According to r2SCAN+rVV10, ZnSi2CN2 in P63mc has an incompressibility of 216 GPa.
At the LDA level, Br$_4$InK$_3$ in I4/mmm, No. 139 shows an incompressibility of 24 GPa.
According to r2SCAN, C$_4$FeLa$_2$ in Ibam, No. 72 has an incompressibility of 105 GPa.
According to r2SCAN, Cd$_2$O$_4$Ti in Fd$\bar{3}$m, No. 227 has an incompressibility of 156 GPa.
According to PBEsol, IrPtAl2 in Cmme has an incompressibility of 213 GPa.
At the r2SCAN+U level, Co$_2$GaO$_7$Sr$_2$Y in Ima2, No. 46 shows an incompressibility of 112 GPa.
According to r2SCAN, BaGaIn$_{11}$ in C2/m, No. 12 has an incompressibility of 38 GPa.
According to r2SCAN+rVV10, Cu$_2$SnTe$_3$ in Imm2, No. 44 has an incompressibility of 54 GPa.
According to r2SCAN, Na4SnO4 in P-1 has an incompressibility of 54 GPa.
At the r2SCAN level, In$_2$La$_2$Lu$_2$O in I4/mmm, No. 139 shows an incompressibility of 63 GPa.
At the r2SCAN level, FeGe$_2$Mg$_2$Zn in P4/nmm, No. 129 shows an incompressibility of 75 GPa.
According to PET-MAD-S 1.6 (machine-learned potential), Cu2InBTe4 in I-4 has an incompressibility of 57 GPa.
At the r2SCAN level, NbCu2Zn in P4/mmm shows an incompressibility of 152 GPa.
At the r2SCAN level, Al$_2$AuCaZn in I4mm, No. 107 shows an incompressibility of 78 GPa.
At the r2SCAN level, CuHfNbSi$_2$ in C2/m, No. 12 shows an incompressibility of 180 GPa.
According to r2SCAN, La7Ir3 in P63mc has an incompressibility of 50 GPa.
According to r2SCAN, Ga$_3$Mg$_7$ in C2/m, No. 12 has an incompressibility of 47 GPa.
At the r2SCAN+rVV10 level, GeOsSe in P2$_1$/c, No. 14 shows an incompressibility of 159 GPa.
According to r2SCAN+rVV10, Sb$_3$SrZn$_3$ in R$\bar{3}$, No. 148 has an incompressibility of 38 GPa.
According to PBEsol, AlV$_2$ in I4/mmm, No. 139 has an incompressibility of 159 GPa.
At the r2SCAN+rVV10 level, C4H10CaN2O5 in P-1 shows an incompressibility of 27 GPa.
According to r2SCAN, IrTa$_2$V in Fm$\bar{3}$m, No. 225 has an incompressibility of 257 GPa.
At the PET-MAD-S 1.6 (machine-learned potential) level, SrAu4Ag in F-43m shows an incompressibility of 95 GPa.
At the r2SCAN+U level, Cr$_2$MgO$_{10}$P$_2$ in P$\bar{1}$, No. 2 shows an incompressibility of 121 GPa.